C2 Ni5Ge3(100) on a P-3m1 BaMg2Sb2(10-11) substrate; r2SCAN+rVV10; shortest distance across: 2.44 Å; interface dipole: 1.55 eV
C2/m CuAl(001) on Cmcm Sr3Sn2O7(100); r2SCAN+rVV10; shortest distance across: 1.82 Å; interface dipole: 2.73 eV